First-principles data

r²SCAN predicts that MgCdZn2Se4 (I-4) has a compression modulus of 57 GPa.
r²SCAN gives Al2SnTi5 (I4/mmm) a compression modulus of 116 GPa.
r²SCAN gives Cs2AgAs (Cmcm) a compression modulus of 18 GPa.
r²SCAN predicts that Ge2Pd5 (C2/c) has a compression modulus of 144 GPa.
r²SCAN predicts that LiAg2Cl3 (P-3m1) has a compression modulus of 43 GPa.
r²SCAN predicts that ordered Ta0.5Nb2.5Pt (P-4m2) has a compression modulus of 220 GPa.
r2SCAN+U+rVV10 gives Cu3H2Si4CO14 (P-1) a compression modulus of 54 GPa.
SevenNet-l3i5 (machine-learned potential) gives AlCoTi (P-62m) a compression modulus of 179 GPa.
r2SCAN+rVV10 predicts that BaBiPd (P6_3/mmc) has a compression modulus of 51 GPa.
r²SCAN predicts that Ca2H6Ru (Fm-3m) has a compression modulus of 61 GPa.
r²SCAN predicts that MgHfNiCu (F-43m) has a compression modulus of 126 GPa.
r²SCAN predicts that CuHfIn2 (P4/mmm) has a compression modulus of 106 GPa.
r2SCAN+rVV10 predicts that As2O7Si2 (P-1) has a compression modulus of 19 GPa.
r²SCAN gives Ga5O15Sc3TiZn (C2/m) a compression modulus of 162 GPa.
r²SCAN gives Ca2IrPtZn (Imm2) a compression modulus of 92 GPa.
r²SCAN predicts that CrHf2Pt9 (P4/mmm) has a compression modulus of 242 GPa.
r²SCAN predicts that Rh3AuAl4 (P4/mmm) has a compression modulus of 190 GPa.
r2SCAN+rVV10 predicts that chalcopyrite BeCN2 (I-42d) has a compression modulus of 335 GPa.
r²SCAN predicts that AlKSe2 (I4/mcm) has a compression modulus of 28 GPa.
r²SCAN predicts that GeMg2N4Si (Pc) has a compression modulus of 174 GPa.
r²SCAN gives ordered Mg0.2Zn0.8Se (Cmc2_1) a compression modulus of 61 GPa.
r²SCAN predicts that GaPt2 (Pmma) has a compression modulus of 211 GPa.
PBEsol predicts that Al3MoSc4 (I4/mmm) has a compression modulus of 93 GPa.
r²SCAN gives Bi2O4Pd (P4/ncc) a compression modulus of 55 GPa.